Simulation summary

Calculations on LaYSc2O6 [P-3m1] with DFT-LDA yield a unit cell volume (Z = 1) of 136.1 Å³.